{"compound": "Sn3GeTe4", "space_group": "Cmmm, #65", "method": "r2SCAN meta-GGA", "conventional cell volume [Å³]": 493.2, "number of formula units Z": 2}
{"compound": "Sr4Rh3Zn", "space_group": "Pmm2, #25", "method": "r2SCAN meta-GGA", "conventional cell volume [Å³]": 223.4, "number of atoms in the cell": 8}
{"compound": "TaN", "space_group": "P-62m, #189", "method": "r2SCAN meta-GGA", "conventional cell volume (6 atoms) [Å³]": 68.15, "volume per atom [Å³]": 11.36}
{"compound": "MgCoGe2", "space_group": "Cmcm, #63", "method": "r2SCAN meta-GGA", "conventional cell volume (Z = 4) [Å³]": 240.8, "volume per atom [Å³]": 15.05}